Computed values

| Compound | Symmetry | Theory | Result |
|---|---|---|---|
| GdBiBr6 | C2, monoclinic | r²SCAN+rVV10 | site moments (Gd) 6.97 μB |
| RhPd12Pt3 | P4/mmm, tetragonal | DFT (r2SCAN) | site moments (Rh) 1.28 μB |
| RhPd4In5 | P4/mmm, tetragonal | DFT (r2SCAN) | site moments (Rh) 0.17 μB |
| MnFePd14 | P4/mmm | DFT (r2SCAN) | site moments (Mn) 4.16 μB; site moments (Fe) 3.60 μB |
| SrVO(PO4) | C2/c | r²SCAN+U | site moments (V) 1.49 μB |
| RbCeSeS | R3m | r²SCAN+rVV10 | site moments (Ce) 1.00 μB |
| pyrochlore In2Ir2O7 | - | DFT (r2SCAN) | site moments (Ir) 0.47 μB |
| U2PuO6 | Immm, orthorhombic | r²SCAN+U | site moments (U) 1.64 μB; site moments (Pu) 3.83 μB |
| In2UTe3 | C2/m | r²SCAN+rVV10 | site moments (U) 2.38 μB |
| K2InTiCl6 | P-1 | r²SCAN+U+rVV10 | site moments (Ti) 0.83 μB |
| Fe6OF11 | P1, triclinic | r²SCAN+U | site moments (O) 0.23 μB |
| PtVTe4 | C2/m, monoclinic | r²SCAN+rVV10 | site moments (Pt) 0.04 μB; site moments (V) 1.85 μB |
| K3NpF8 | I4/mmm, tetragonal | DFT (r2SCAN) | site moments (Np) 1.79 μB |
| Cs3MoF8 | Cmc21 | r²SCAN+U | site moments (Mo) 0.57 μB |
| Ni6RhIr | P-6m2, hexagonal | DFT (r2SCAN) | site moments (Rh) 0.99 μB; site moments (Ir) 0.84 μB |
| LuCuB5O10 | Ibam, orthorhombic | DFT (r2SCAN) | site moments (Cu) 0.71 μB |
| ScNiPt2 | P4/mmm, tetragonal | DFT (r2SCAN) | site moments (Sc) -0.06 μB; site moments (Ni) 0.60 μB; site moments (Pt) 0.11 μB |
| ordered MnAs0.75P0.25 | Pmm2, orthorhombic | DFT (r2SCAN) | site moments (P) -0.16 μB |
| Rb3CdCr2Cl9 | P-3m1, trigonal | r²SCAN+U+rVV10 | site moments (Cr) 3.54 μB |
| RbCd2F6 | P-31m, trigonal | DFT (r2SCAN) | site moments (Cd) 0.11 μB; site moments (F) 0.14 μB |
| K3Ag2FeF9 | C2/m, monoclinic | r²SCAN+U | site moments (Ag) -0.28 μB; site moments (Fe) 4.05 μB |
| Ce3AlTiS7 | P63 | DFT (r2SCAN) | site moments (Ce) 1.06 μB; site moments (Ti) 1.16 μB |
| BaCa3Rh | Pmma, orthorhombic | DFT (r2SCAN) | site moments (Ba) 0.10 μB; site moments (Rh) 0.08 μB |
| KEuI3 | Cmcm, orthorhombic | r²SCAN+rVV10 | site moments (Eu) 6.93 μB |